Simulation summary

Q: What does WC give for tetragonal SnSi2Ge3 (I-4m2)?
A: The unit-cell volume (Z = 2) is 282.8 Å³.

Task: estimate the DFT-PBEsol result for tetragonal NbSn (I4/mmm).
Answer: unit-cell volume (Z = 4) 175.9 Å³

Task: estimate the r²SCAN+rVV10 result for rhombohedral TlLa2I2 (R-3m).
Answer: unit-cell volume (hexagonal axes) 583.0 Å³ and number of atoms in the cell 15

Q: What does DFT-PBE give for MgZnTe2 (R3m)?
A: The unit-cell volume (hexagonal axes) is 383.9 Å³ and the number of formula units Z is 3.

Q: What does PBEsol+D3(BJ) give for InCuSn (I4/mmm)?
A: The unit-cell volume is 238.2 Å³ and the number of formula units Z is 4.

Q: What does DFT-r2SCAN give for SrP3 (C2/m)?
A: The unit-cell volume is 356.5 Å³ and the number of atoms in the cell is 16.

Task: estimate the PET-MAD-S 1.6 (machine-learned potential) result for tetragonal Co2HfSi2 (I4/mmm).
Answer: unit-cell volume (10 atoms) 130.7 Å³

Task: estimate the DFT-r2SCAN result for PtNi3Si4 (Pm).
Answer: unit-cell volume 101.8 Å³ and number of formula units Z 1

Task: estimate the DFT-r2SCAN result for Na2ScPuO6 (R-3).
Answer: unit-cell volume (hexagonal axes, Z = 3) 380.7 Å³

Task: estimate the DFT (LDA) result for CdIn2SiO6 (P4/mmm).
Answer: unit-cell volume 114.3 Å³ and number of atoms in the cell 10

Task: estimate the DFT-r2SCAN result for hexagonal UNi2 (P6_3/mmc).
Answer: unit-cell volume 170.4 Å³ and number of formula units Z 4

Q: What does DFT-PBEsol give for cubic Sc3Zn2AlN (Fd-3m)?
A: The unit-cell volume (Z = 16) is 1717 Å³.

Q: What does DFT-PBEsol give for orthorhombic V3SnC (Cmcm)?
A: The unit-cell volume is 265.8 Å³ and the number of atoms in the cell is 20.

Task: estimate the GFN1-xTB (tight binding) result for trigonal GaAl2PAs2 (P3m1).
Answer: unit-cell volume (6 atoms) 132.1 Å³

Q: What does DFT-r2SCAN give for Ba5Co2N4 (P4/ncc)?
A: The unit-cell volume is 1079 Å³ and the number of formula units Z is 4.

Q: What does DFT-r2SCAN give for orthorhombic RaMn2N2 (Pnma)?
A: The unit-cell volume is 311.0 Å³, the number of formula units Z is 4 and the volume per atom is 15.55 Å³.

Task: estimate the r²SCAN+SOC result for TaVMoC2 (R3m).
Answer: unit-cell volume (hexagonal axes) 171.5 Å³, number of formula units Z 3 and volume per atom 11.44 Å³

Task: estimate the r²SCAN+rVV10 result for monoclinic V10Mn (C2/m).
Answer: unit-cell volume (22 atoms) 282.3 Å³ and volume per atom 12.83 Å³

Q: What does DFT-r2SCAN give for trigonal CrFe7Al4 (P-3m1)?
A: The unit-cell volume (Z = 1) is 147.4 Å³ and the volume per atom is 12.28 Å³.

Task: estimate the DFT-PBEsol result for orthorhombic RbKPtTe2 (Imm2).
Answer: unit-cell volume (10 atoms) 330.2 Å³

Q: What does DFT-PBE give for cubic NaClO3 (P2_13)?
A: The unit-cell volume is 302.2 Å³ and the number of atoms in the cell is 20.

Q: What does PET-OMat-S (machine-learned potential) give for tetragonal NbZrTi2N4 (P4/mmm)?
A: The unit-cell volume (8 atoms) is 85.84 Å³.

Q: What does MACE-MPA-0 (machine-learned potential) give for tetragonal Zr2MnIr2CuAl2 (P-4m2)?
A: The unit-cell volume is 125.9 Å³ and the number of atoms in the cell is 8.

Task: estimate the r²SCAN+rVV10 result for orthorhombic RbSnBr2Cl (Pnma).
Answer: unit-cell volume 646.0 Å³, number of atoms in the cell 20 and volume per atom 32.30 Å³